Simulation summary

Q: What does HSE06 give for Zn5AuPd4(110) surface in P4/mmm (slab thickness = 8.1 Å)?
A: The work function is 4.48 eV.

Task: estimate the MS-PBEl result for the (001) surface of TiNbSi4 in C2/m (14.3 Å film).
Answer: work function 4.30 eV

Task: estimate the r2SCAN result for the (111) surface of Ni2TaAl in Fm-3m (ending in Ni over Ta).
Answer: work function 4.63 eV

Q: What does r2SCAN give for the (111) surface of TaW2B in Cmcm?
A: The work function is 4.75 eV.

Q: What does r²SCAN+SOC give for Pt6Y2Si(0001) surface in R-3m (slab thickness = 17.3 Å)?
A: The work function is 4.83 eV.

Q: What does r2SCAN give for Hf3CN(0001) surface in R-3?
A: The work function is 4.24 eV.

Q: What does r2SCAN give for Lu2Sc2SiBiTe2(101) surface in C2/m?
A: The work function is 3.60 eV.

Task: estimate the r2SCAN result for PdTe(11-20) surface in R3m.
Answer: work function 4.94 eV

Q: What does r2SCAN give for the (001) surface of BaAu3Ge in P4/nmm (ending in Ge over 4 Au)?
A: The work function is 4.79 eV.

Q: What does r2SCAN give for Be2RhNiTa2(010) surface in Cmcm (ISPIN = 1)?
A: The work function is 4.23 eV.

Q: What does r2SCAN give for Ga2Zn2Cu5(31-2) surface in C2/m (top layer Ga2Zn2Cu5, then Ga2Zn2Cu5)?
A: The work function is 4.74 eV.

Task: estimate the LDA result for L21 GaCo2V(110) surface (slab thickness = 8.0 Å).
Answer: work function 5.01 eV

Q: What does r2SCAN give for PdEuH3(100) surface in Pm-3m (top layer a half layer of PdH2, then EuH)?
A: The work function is 4.45 eV.

Task: estimate the r2SCAN result for MnS2(010) surface in Pnnm (top layer S, then Mn).
Answer: work function 5.86 eV

Q: What does PBEsol give for Cu8Rh(301) surface in I4/mmm?
A: The work function is 4.99 eV.

Q: What does r2SCAN give for Pt2RhMg3(10-10) surface in P-3m1 (slab thickness = 3.8 Å)?
A: The work function is 3.49 eV.

Task: estimate the r2SCAN result for Mg4P6N12Se(211) surface in I-43m (top layer a half layer of N, then 2 P).
Answer: work function 6.34 eV

Q: What does r2SCAN give for InHgNa(11-22) surface in P-6m2?
A: The work function is 3.35 eV.

Q: What does r2SCAN give for Ni2MgSc6(110) surface in Immm (ISPIN = 1)?
A: The work function is 3.40 eV.

Q: What does r2SCAN give for SnCuSm(10-12) surface in P63mc (top layer a half layer of Cu, then Sn)?
A: The work function is 3.95 eV.

Q: What does vdW-DF-cx give for the (101) surface of Sc3Ir2Ni in P4/mmm (6.0 Å film)?
A: The work function is 2.86 eV.

Task: estimate the HSE12 result for a (110) film of Al5IrFe4 (ca. 8 Å thick, outermost aluminum exchanged for indium) (remark: doubtful).
Answer: work function 4.13 eV

Task: estimate the r2SCAN result for ThSiSe(101) surface in I4/mmm (top layer Si, then Se).
Answer: work function 4.92 eV

Task: estimate the r²SCAN+rVV10 result for RhTaSi(112) surface in Pnma.
Answer: work function 4.74 eV